We ran r2SCAN meta-GGA on TiNb31N32 (Pm-3m) and found that its magnetic moment is 0.00 μ_B/atom.

We ran r2SCAN meta-GGA on Zr₂ZnAs (P2₁/m, No. 11) and found that its magnetic moment is 0.00 μ_B/atom.

We ran r2SCAN meta-GGA on Sn2GeRuS4 (Cmc21) and found that its magnetic moment is 0.00 μ_B/atom.

We ran r2SCAN+U on Ba3Ni2O5 (P2221) and found that its magnetic moment is 0.00 μ_B/atom.

When Sc2RhN (I4mm) is calculated with r2SCAN meta-GGA, the magnetic moment is 0.00 μ_B/atom.

When Mn₃Cr₂Sn(PO₄)₆ (P1, No. 1) is calculated with r2SCAN+U, the magnetic moment is 0.00 μ_B/atom.

When Y₄InN₅ (I4/mmm, No. 139) is calculated with r2SCAN meta-GGA, the magnetic moment is 0.00 μ_B/atom.

When MgLa₂CrO₆ (R3̄, No. 148) is calculated with MS1, the magnetic moment is 0.20 μ_B/atom.